Simulation summary

* Mg3Pd12Ag (P4/mmm): DFT-r2SCAN reflectivity for light of wavelength 450 nm 62 %, reflectivity for light of wavelength 550 nm 59 %, reflectivity for light of wavelength 633 nm 63 %, reflectivity for light of wavelength 650 nm 64 %
* CsSnS3, (110) surface slab, thickness: approx. 7 Å: DFT-PBEsol conduction band minimum below the vacuum level 3.10 eV
* Zr4NbAu3 (P4/mmm), substitutional cadmium on the gold site (Cd_Au) (8-fold site), on 1 of 12 sublattice sites: r2SCAN-L electronic density of states near the Fermi level (within about 0.4 eV) 1.142 states/eV per atom
* Mg4TiN4 (Cmcm): r2SCAN+rVV10 theoretical density 3.07 g/cm^3, energy relative to competing phases 134 meV atom⁻¹, cohesive energy per atom 4.61 eV per atom
* Bi3SbTe6 (R-3m): DFT-HSE06 calculated lowest direct bandgap 0.71 eV, calculated SOC-corrected band gap 0.10 eV, calculated lowest direct energy gap with spin–orbit effects 0.17 eV
* MgVPt2 (P4/mmm): DFT-r2SCAN average Bader volume per Mg atom 5.2 Å^3, average Bader volume per V atom 9.7 Å^3, average Bader volume per Pt atom 22.5 Å^3
* Cmcm ScGe(010) on Fmmm Rb2P3(011): r2SCAN+rVV10 shortest interatomic distance across the interface 2.63 Å, interface dipole (ID) 1.70 eV
* Pt2IrSe6 (C2/m): r2SCAN+rVV10 shortest Ir–Se distance 2.48 Å, shortest Pt–Se distance 2.50 Å
* TlIn2NpI6 (R3): r2SCAN+U size of the spin moment per neptunium atom with spin-orbit interaction included 3.74 μB, net spin moment with SOC 3.89 μB per formula unit
* Mn2TaO5 (Cmcm): r2SCAN+U maximum ρλ over the transport axes 84.8 ×10⁻¹⁶ Ω m², current spin polarization 100 %
* La3YAu4Sn4 (C2/m): DFT-HSE06 formation energy per atom -0.91 eV per atom
* CdSnSbP (Cc), substitutional lithium on the cadmium site (Li_Cd): r2SCAN+rVV10 with HSE06 band edges ε(−1/0) − Ev 0.02 eV, Ec − ε(−1/0) 0.57 eV
* Ca2YP (P4mm): DFT-r2SCAN theoretical density 2.49 g/cm^3, cohesive energy per atom 3.75 eV per atom, N(EF) 0.653 per eV per atom
* Cs2Li2SnO4 (C2/m), lattice fixed to that of Rb2Li2SnO4: DFT-r2SCAN static dielectric constant κ 9.8
* Cu2O (Pn-3m), vacancy of O next to interstitial H: DFT-r2SCAN (remark: the atom fills the vacancy) metastable ε(0/+1) − Ev 0.25 eV
* TlCu3Se2 (C2/m): DFT (LDA) formation energy per atom -0.11 eV per atom
* diamond-cubic C, diffusion of interstitial sulfur, net charge 0: DFT-r2SCAN three-dimensional diffusion barrier 3.99 eV
* TaMoAuPt (Pmmm): DFT-HSE06 compression modulus 254 GPa
* Hf2N2Se (Immm): DFT-r2SCAN orientationally averaged effective hole mass (harmonic average) 0.391 m₀
* ZrTi2N(100) slab (Cmmm), terminated by ZrTi2N over ZrTi2N: DFT-r2SCAN surface energy γ 1.97 J/m2
* wurtzite InN (P63mc), substitutional antimony on the nitrogen site (Sb_N), on 1 of 18 sublattice sites: B1WC (remark: doubtful: the run may have ended in a false, metastable or unconverged electronic or spin state) calculated largest gap near EF 0.335 eV, calculated HOMO-LUMO energy gap ΔEHL 0.335 eV [observed: undoped InN (wurtzite, P63mc): band gap 0.7 eV (298 K, approximate)]
* PdPt3 (Cmmm): DFT-r2SCAN average Bader volume per Pd atom 13.7 Å^3, average Bader volume per Pt atom 15.7 Å^3
* Y2Ni2Sn (Immm): r2SCAN+rVV10 calculated electronic band gap 0.00 eV
* SnB2S4(010) slab (P21/c), terminated by S over B, from the bulk band edges: DFT-HSE06 conduction band minimum below the vacuum level 3.53 eV